DFT results

NiAl(110) deposited on GeS(100); r2SCAN+rVV10 with HSE06 band edges (remark: this method failed a lab check: a barrier's change between two metals on one substrate); electron barrier: 1.00 eV; hole barrier: 0.69 eV
CoGa$_{3}$ on top of 4H-SiC(0001); r2SCAN with HSE06 band edges (remark: this method failed its lab check); electron barrier: 0.83 eV; hole barrier: 2.30 eV
LuSi on top of Si(111), with Er segregated at the interface; r2SCAN with HSE06 band edges (remark: this method failed its lab check; 4f levels left out); electron barrier: 0.41 eV; hole barrier: 0.71 eV
Ni$_{2}$In$_{3}$ on top of F-terminated diamond(111); r2SCAN with HSE06 band edges (remark: this method failed its lab check); electron barrier: 0.71 eV; hole barrier: 4.58 eV
Mg(0001) deposited on CaTiO$_{3}$(001); r2SCAN+rVV10 with HSE06 band edges (remark: this method failed a lab check: a barrier's change between two metals on one substrate); electron barrier: 0.180 eV; hole barrier: 3.75 eV
Nb(100)/1L GaSe junction; r2SCAN+rVV10 with HSE06 band edges (remark: the sheet didn't stay whole; this method failed a lab check: a barrier's change between two contacts, against spectra); electron barrier: 1.72 eV; hole barrier: 1.27 eV
Im-3m K(110) on Fm-3m Be2C(111); r2SCAN+rVV10 with HSE06 band edges (remark: this method failed a lab check: a barrier's change between two metals on one substrate); electron barrier: 0.0973 eV; hole barrier: 1.81 eV
Nb3Sn on AlGaN2(0001); r2SCAN with HSE06 band edges (remark: this method failed its lab check); electron barrier: 1.26 eV; hole barrier: 2.93 eV